Calculated properties

At the r2SCAN+rVV10 level, TaCuRb2Se4 (Fddd) shows an E above hull of 0.0 meV atom⁻¹, an E_coh per atom of 4.23 eV/atom, a mass density of 5.02 g/cm³ and an E_form (SOC) of -1.115 eV/atom.